Calculations on ordered Mg<sub>0.5</sub>Zn<sub>0.5</sub>Te (I-42d, No. 122) ((110) in-plane biaxial strain of +1%) with HSE06 yield a calculated min. direct gap of 2.575 eV, a ΔE vs. the undeformed cell of 1.433 meV atom⁻¹ and a direction-averaged in-plane stress σ<sub>ip</sub> (positive for tension) of 0.731 GPa. With isotropic Eliashberg theory in r2SCAN, we obtain for Ni₂SmB₂C (I4/mmm) a T<sub>c</sub> (isotropic Migdal–Eliashberg) of 0.7 K. Calculations on K2ScInO4 (P2/m) (on the lattice of K2TlInO4) with PBEsol yield a lowest optical phonon frequency at Γ (imaginary shown as negative) of 89.92 cm^-1, a mean electronic dielectric constant ε<sub>∞</sub> of 4.040 and a static refractive index n(0) averaged over directions of 2.010. With LDA, we obtain for geversite (PtSb<sub>2</sub>) a rigidity modulus μ of the isotropic aggregate of 66.6 GPa, a polycrystalline Young's modulus E of 170 GPa, a Poisson coefficient ν in the isotropic approximation of 0.278, an elastic modulus C<sub>11</sub> of 251 GPa, an elastic modulus C<sub>12</sub> of 66.1 GPa and an elastic modulus C<sub>13</sub> of 66.1 GPa. As measured, it has a C11 of 260 GPa (pyrite, single crystal, 298 K, ultrasonic pulse-echo) and a C12 of 68 GPa (pyrite, single crystal, 298 K, ultrasonic pulse-echo). With r2SCAN, we obtain for SrY4S5 (C2/m) a C<sub>11</sub> of 133 GPa, a C<sub>12</sub> of 74.3 GPa, a C<sub>13</sub> of 50.4 GPa, a C<sub>22</sub> of 150 GPa, a C<sub>23</sub> of 36.2 GPa and a C<sub>33</sub> of 162 GPa. With r2SCAN, we obtain for BaCaV<sub>2</sub>O<sub>7</sub> (Pnma, No. 62) (T/K = 300) a lattice thermal conductivity of 0.84 W m-1 K-1, a lattice contribution to thermal conductivity in the isotopically pure limit of 0.85 W m-1 K-1, a lattice thermal conductivity at a grain size of 100 nm of 0.81 W m-1 K-1, a lattice thermal diffusivity of 0.41 mm²/s, a C<sub>V</sub>/V of 2.06 MJ/(m³ K) and a mode-heat-capacity-weighted average anharmonic linewidth as a percentage of frequency of 6.4. Calculations on Li₂RbP (Pmmn) with HSE06 yield a calculated E<sub>g</sub>^dir of 1.51 eV and a calculated band gap with SOC of 1.51 eV. Calculations on HgCd3Se4 (P-43m) with HSE06 + spin-orbit coupling yield an undoped Seebeck coefficient at 600 K in the density-of-states scattering model of -769 uV/K and an undoped Seebeck coefficient at 900 K in the density-of-states scattering model of -505 uV/K. With r2SCAN+rVV10, we obtain for CaLa2ScBi4 (P2/m) a Ca-3d N(E<sub>F</sub>) per eV per Ca atom of 0.28, a La-5d N(E<sub>F</sub>) per eV per La atom of 0.25, a La-4f N(E<sub>F</sub>) per eV per La atom of 0.098, a Sc-3d N(E<sub>F</sub>) per eV per Sc atom of 0.20, a Bi-6s N(E<sub>F</sub>) per eV per Bi atom of 0.004 and a Bi-6p N(E<sub>F</sub>) per eV per Bi atom of 0.60. With r2SCAN, we obtain for Zr<sub>2</sub>PdPtCu<sub>2</sub>In<sub>2</sub> (P-4m2, No. 115) a mean imaginary dielectric constant ε₂ due to interband transitions at wavelengths of 800 to 2500 nm of 25. Calculations on copper(I) bromide (100) covered by vanadium(110) with r2SCAN+rVV10 yield a shortest interfacial contact distance of 2.46 Å and a potential step due to the interface dipole of -0.285 eV. Calculations on lithium peroxide (10-10) on an aluminum arsenide (110) substrate with r2SCAN+rVV10 with HSE06 band edges yield a barrier height for holes going from LiO to AlAs of 0.39 eV and a barrier height for electrons going from AlAs to LiO of 2.77 eV.